| compound | space group | functional | computed direct gap Eg^dir [eV] | computed band gap with SOC [eV] | computed minimum direct band gap with spin-orbit coupling [eV] |
|---|---|---|---|---|---|
| AuInZrS3 | Cmcm | hybrid DFT (HSE06) | 0.86 | 0.57 | 0.81 |